Simulation summary

Within r2SCAN meta-GGA, Tl₂AgF₆ (P4₂/mnm) is found to have a cell volume of 306.0 Å³, a number of formula units Z of 2 and a volume per atom of 17.00 Å³.
Sn₄S₃Se (Imm2) was studied in DFT-LDA, where its cell volume equals 371.6 Å³, its number of atoms in the cell equals 16 and its volume per atom equals 23.22 Å³.
NbAuAl (P-6m2) was studied in GGA-PBEsol, where its cell volume (Z = 1) equals 49.70 Å³.
Within TM, YZrCu₂ (Fm3̄m) is found to have a cell volume of 297.8 Å³ and a number of formula units Z of 4.
YAl (Cmcm) was studied in SCAN+rVV10, where its cell volume (Z = 4) equals 196.8 Å³.
Within r2SCAN meta-GGA, DyCoZn₂ (R3̄m) is found to have a cell volume (hexagonal axes, Z = 3) of 203.6 Å³ and a volume per atom of 16.97 Å³.
D023 MnPd₃ (I4/mmm) was studied in MACE-MPA-0 (machine-learned potential) (remark: not the ground state), where its cell volume equals 246.1 Å³ and its number of formula units Z equals 4.
Sr₃Sn (Pm3̄m) was studied in r2SCAN meta-GGA, where its cell volume (Z = 1) equals 152.7 Å³.
Within r2SCAN+rVV10, Li₂In₂GeS₆ (Cc) is found to have a cell volume (Z = 4) of 986.5 Å³.
Within r2SCAN+rVV10, CrS (Cmcm) is found to have a cell volume of 136.6 Å³ and a number of atoms in the cell of 8.
Within GGA-PBE, CaZn₂P₂ (P3̄m1) is found to have a cell volume of 96.20 Å³, a number of formula units Z of 1 and a volume per atom of 19.24 Å³.
AlPO₄ (I4̄) was studied in r2SCAN meta-GGA, where its cell volume (Z = 2) equals 183.6 Å³ and its volume per atom equals 15.30 Å³.
Within GGA-PBE, TaGa₃ (I4/mmm) is found to have a cell volume (8 atoms) of 129.3 Å³.
Within mBEEF, Ti2NbMo3 (R-3m) is found to have a cell volume (hexagonal axes, Z = 3) of 304.5 Å³.
NbTa7Mo (Imm2) was studied in GGA-PBEsol, where its cell volume equals 312.3 Å³, its number of formula units Z equals 2 and its volume per atom equals 17.35 Å³.
PtZrO₄ (Cmmm) was studied in r2SCAN meta-GGA, where its cell volume equals 142.9 Å³ and its number of atoms in the cell equals 12.
fluorite-type AuAl₂ was studied in GGA-PBEsol, where its cell volume (Z = 4) equals 216.2 Å³.
In₂TiO₅ (Pnma) was studied in HSE06 hybrid DFT, where its cell volume (32 atoms) equals 378.2 Å³ and its volume per atom equals 11.82 Å³.
TiHfZr₇ (P6̄m2) was studied in r2SCAN+rVV10, where its cell volume equals 197.8 Å³ and its number of formula units Z equals 1.
NaScTe₂ (R3̄m) was studied in GGA-PBE, where its cell volume (hexagonal axes, 12 atoms) equals 351.8 Å³.
Ti₃Te (Pm3̄n) was studied in GGA-PBEsol, where its cell volume equals 134.9 Å³, its number of atoms in the cell equals 8 and its volume per atom equals 16.86 Å³.
Within GGA-PBEsol, Cd₃HgZn₄Se₈ (R3m) is found to have a cell volume (hexagonal axes) of 1216 Å³, a number of atoms in the cell of 48 and a volume per atom of 25.33 Å³.
Within r2SCAN meta-GGA, Li₂Sb₂Se₃S (Pm) is found to have a cell volume of 193.2 Å³, a number of formula units Z of 1 and a volume per atom of 24.15 Å³.
Within HSE06+D3(BJ), Sn2TiTe6 (P-3m1) is found to have a cell volume (Z = 1) of 254.3 Å³ and a volume per atom of 28.26 Å³.
SrVCoP2 (I-4m2) was studied in r2SCAN meta-GGA (remark: doubtful), where its cell volume equals 179.5 Å³ and its number of formula units Z equals 2.
Fe₃Co₂ (P3̄m1) was studied in GGA-PBEsol, where its cell volume (5 atoms) equals 61.21 Å³ and its volume per atom equals 12.24 Å³.
Ni₅Au (Cmmm) was studied in r2SCAN meta-GGA (remark: doubtful), where its cell volume equals 141.0 Å³, its number of formula units Z equals 2 and its volume per atom equals 11.75 Å³.
LaAgOTe (R3̄m) was studied in r2SCAN meta-GGA, where its cell volume (hexagonal axes, Z = 6) equals 557.8 Å³ and its volume per atom equals 23.24 Å³.
RbNiSe₂ (I4̄m2) was studied in AM05, where its cell volume (8 atoms) equals 201.4 Å³.
Within GGA-PBE, GaAlPSb (R3m) is found to have a cell volume (hexagonal axes) of 301.6 Å³ and a number of formula units Z of 3.
Within r2SCAN meta-GGA, Sc₂Cu₂In (P4/mbm) is found to have a cell volume (10 atoms) of 179.0 Å³.
Sc₃AlN₄ (P3m1) was studied in r2SCAN meta-GGA, where its cell volume (16 atoms) equals 181.4 Å³.